First-principles data

GFN1-xTB (tight binding) predicts that InAl3P4 (R3m) has a cell volume V (hexagonal axes) of 545.2 Å³ and a number of atoms in the cell of 24. PBEsol gives YAgNiGe2 (I-4m2, #119) a cell volume V (10 atoms) of 173.0 Å³ and a volume per atom of 17.30 Å³. r2SCAN predicts that TiGeSb (P4/nmm) has a cell volume V of 112.9 Å³ and a number of atoms in the cell of 6. GFN1-xTB (tight binding) predicts that wurtzite SiGe (P6_3mc, #186) has a cell volume V of 92.63 Å³ and a number of atoms in the cell of 4. SevenNet-0 (machine-learned potential) gives rhombohedral Sb a cell volume V (hexagonal axes, 6 atoms) of 192.5 Å³. PBEsol gives layered LiVO2 a cell volume V (hexagonal axes) of 100.6 Å³ and a number of formula units Z of 3. r2SCAN gives Mo2Be17 (P6_3/mmc, #194) a cell volume V of 323.8 Å³ and a number of formula units Z of 2. r2SCAN gives Sc6TaO12 (R-3, #148) a cell volume V (hexagonal axes, 57 atoms) of 656.5 Å³.